tetragonal Na$_{3}$SbS$_{4}$ (space group #114) was studied in r²SCAN+rVV10 (remark: the highest of several in any direction), where its zone-center LO phonon frequency equals 404 1/cm.